DFT results

MACE-MPA-0 (machine-learned potential) gives Au$_2$ScYSi$_2$ (No. 156) (at 4 GPa) a cell volume per atom of 18.2 Å³/atom.